formula  space group  theory  V/N [A^3/atom]
Rb<sub>2</sub>BiF<sub>7</sub>  C2/c  DFT (r2SCAN)  17